First-principles data

1. Sc3CAs [Cmcm, orthorhombic]: PET-OMat-S (machine-learned potential) cell volume (20 atoms) 348.2 Å³
2. YbPdSb [F-43m]: HSE06 cell volume 292.6 Å³, number of formula units Z 4, volume per atom 24.38 Å³
3. Hg2Pd9Ca [Fmmm, orthorhombic]: r²SCAN cell volume (Z = 4) 789.1 Å³
4. Ti4ZnN3 [P63/mmc, hexagonal]: r²SCAN cell volume 179.5 Å³, number of atoms in the cell 16
5. PtTe4 [P4/m, tetragonal]: r²SCAN+rVV10 cell volume 140.4 Å³, number of formula units Z 1
6. ordered MgTe0.8S0.2 [Immm, orthorhombic]: r²SCAN cell volume (20 atoms) 491.0 Å³, volume per atom 24.55 Å³
7. ordered LiAgSe0.5S0.5 [Pm, monoclinic]: r²SCAN cell volume (6 atoms) 113.6 Å³
8. SnHfO4 [P-421m, tetragonal]: r²SCAN+SOC cell volume 148.2 Å³, number of formula units Z 2
9. RhYH6 [R-3m, rhombohedral]: HSE06 cell volume (hexagonal axes) 195.0 Å³, number of atoms in the cell 24
10. NaLiMgCoF6 [R3]: MACE-MPA-0 (machine-learned potential) cell volume (hexagonal axes) 349.6 Å³, number of atoms in the cell 30
11. SeO2 [P21, monoclinic]: r²SCAN+rVV10 cell volume 88.86 Å³, number of formula units Z 2, volume per atom 14.81 Å³
12. PdF4 [I41md]: PBEsol cell volume 255.4 Å³, number of formula units Z 4
13. Ti6Rb2O6N3 [P-31m, trigonal]: r²SCAN cell volume 210.3 Å³, number of atoms in the cell 17
14. CaPbSiO5 [C2/c]: r²SCAN cell volume 416.3 Å³, number of formula units Z 4
15. BiSeI [Pnma, orthorhombic]: PET-MAD-S 1.6 (machine-learned potential) cell volume 419.9 Å³, number of atoms in the cell 12
16. VTaO5 [P4/n, tetragonal]: r²SCAN+U+rVV10 cell volume (14 atoms) 176.8 Å³
17. SnBeAg2Te4 [I-42m, tetragonal]: r²SCAN+rVV10 cell volume (Z = 2) 478.2 Å³, volume per atom 29.89 Å³
18. Ni5B3 [C2/c, monoclinic]: r²SCAN cell volume 541.4 Å³, number of formula units Z 8
19. YSc3Se3S3 [R3, rhombohedral]: PBEsol cell volume (hexagonal axes) 688.7 Å³, number of formula units Z 3
20. Sr6SSe3Te2 [C2/m, monoclinic]: r²SCAN cell volume 783.9 Å³, number of atoms in the cell 24
21. Pd18Ta2CdMg3 [I4mm, tetragonal]: r²SCAN cell volume 736.5 Å³, number of formula units Z 2, volume per atom 15.34 Å³
22. RhIr [Pmm2, orthorhombic]: PET-OMat-S (machine-learned potential) cell volume (6 atoms) 85.51 Å³
23. CuRuSc2 [Fm-3m, cubic]: HSE06 cell volume 266.3 Å³, number of formula units Z 4
24. BeVMn [Ama2]: CHGNet 0.3.0 (machine-learned potential) cell volume 255.6 Å³, number of formula units Z 8